DFT results

formula	space group	functional	remark	result
BiCu4Sb3S8	Pm	DFT (r2SCAN)	-	cell volume 339.2 Å³; number of formula units Z 1
ScLaO3	R3c	PBE0	-	cell volume (hexagonal axes) 399.9 Å³; number of formula units Z 6
Pb5SSe4	R3m	hybrid DFT (HSE06)	-	cell volume (hexagonal axes) 1135 Å³; number of formula units Z 3; volume per atom 37.85 Å³
ZnCr3N	Pm-3m	DFT (r2SCAN)	doubtful: a missing or small moment may come from starting with too little spin, or none	cell volume 54.26 Å³; number of atoms in the cell 5
Mo2Ba3As4	Cm	DFT (r2SCAN)	-	cell volume 1632 Å³; number of formula units Z 6
Sc2Pb2O5	P4/mmm	DFT-PBEsol	-	cell volume (Z = 1) 130.5 Å³
La2CsTe3	P63/mmc	r2SCAN+rVV10	-	cell volume 472.0 Å³; number of atoms in the cell 12
WAlN2	P3m1	DFT-PBE	-	cell volume (4 atoms) 45.20 Å³; volume per atom 11.30 Å³
GaTa3	P42/n	DFT (r2SCAN)	-	cell volume (32 atoms) 555.5 Å³; volume per atom 17.36 Å³
NbTi5	Amm2	DFT (r2SCAN)	-	cell volume 208.9 Å³; number of formula units Z 2; volume per atom 17.41 Å³
AlAg2	Cm	DFT-PBEsol	-	cell volume (12 atoms) 194.8 Å³
Sn	P63/mmc	DFT-PBEsol	-	cell volume (8 atoms) 277.0 Å³
NdNa2HSiO4	I4/mcm	DFT (r2SCAN)	-	cell volume (36 atoms) 419.8 Å³; volume per atom 11.66 Å³
cubic InN	-	PBE+D3	-	cell volume (8 atoms) 126.7 Å³
PtCs2	P63/mmc	optB88-vdW	-	cell volume 234.7 Å³; number of formula units Z 2
CuTl2SbS4	I-42m	PET-OMAD-S (machine-learned potential)	-	cell volume (16 atoms) 425.1 Å³
TiZrMg4O8	P-1	rigid-ion Morse (force field)	-	cell volume 175.7 Å³; number of formula units Z 1
ordered Ba0.75Sr0.25Pd2	R3m	DFT (r2SCAN)	-	cell volume (hexagonal axes) 761.4 Å³; number of atoms in the cell 36; volume per atom 21.15 Å³
TlRhNbLi	F-43m	DFT-PBEsol	-	cell volume 251.8 Å³; number of formula units Z 4
HfNbPtS6	P3m1	DFT (LDA)	-	cell volume (9 atoms) 167.9 Å³
Co2Si3	P-3m1	DFT (r2SCAN)	-	cell volume 57.81 Å³; number of atoms in the cell 5
ordered Hg0.5Zn0.5S	P3m1	SevenNet-0 (machine-learned potential)	-	cell volume (8 atoms) 187.9 Å³
ThCr2Si2-type Co2SrSi2	-	DFT-PBE	-	cell volume (Z = 2) 166.4 Å³
AlGaO3	I4/mcm	DFT-PBEsol	-	cell volume (20 atoms) 187.7 Å³; volume per atom 9.385 Å³
Cr5Te5S3	Cm	SevenNet-l3i5 (machine-learned potential)	-	cell volume (26 atoms) 591.7 Å³; volume per atom 22.76 Å³
Al2MgP2	P63/mmc	r2SCAN+D3(BJ)	-	cell volume (Z = 2) 190.9 Å³
In2Al2As3N	Amm2	DFT-PBEsol	-	cell volume 344.8 Å³; number of formula units Z 2
SnInAu	P4/nmm	r2SCAN+SOC	-	cell volume (Z = 2) 137.8 Å³; volume per atom 22.97 Å³
CuIr2Mg3	Cmmm	vdW-DF-cx	-	cell volume (Z = 2) 180.2 Å³
cubic La2O3	-	DFT (r2SCAN)	-	cell volume (Z = 16) 1474 Å³
CuPtTb2	Pmc21	DFT (r2SCAN)	-	cell volume 174.5 Å³; number of atoms in the cell 8; volume per atom 21.81 Å³
NiRu3Zr2Ge3	Amm2	DFT (r2SCAN)	-	cell volume (Z = 2) 280.5 Å³; volume per atom 15.58 Å³